First-principles data

compound; symmetry; functional; remark; result
Ba3Pd2Ag7; R-3m; DFT (PBEsol); -; volume of the unit cell (hexagonal axes, Z = 3) 799.8 Å³
V3W5Cu2; P4/mmm; DFT (r2SCAN); -; "volume of the unit cell 143.1 Å³; number of formula units Z 1"
Rh2Ga2Ge; P-3m1; r2SCAN+D3(BJ)-ATM; -; "volume of the unit cell 76.83 Å³; number of formula units Z 1; volume per atom 15.37 Å³"
ferric vanadate (FeVO4); Cmcm; DFT (PBE); not the ground state; volume of the unit cell (Z = 4) 297.4 Å³